Simulation summary

wurtzite InP [P63mc]; PBE+D3; cell volume V (Z = 2) 103.0 Å³
BaAg2O2 [P-3m1]; GGA-PBEsol; conventional cell volume 84.45 Å³; number of formula units Z 1
Co2Pt2Ni3Al7 [P4/mmm]; SevenNet-0 (machine-learned potential); unit-cell volume (Z = 1) 177.9 Å³
Li2ClF [P4/mmm]; r2SCAN+rVV10; unit cell volume (Z = 1) 49.90 Å³; volume per atom 12.47 Å³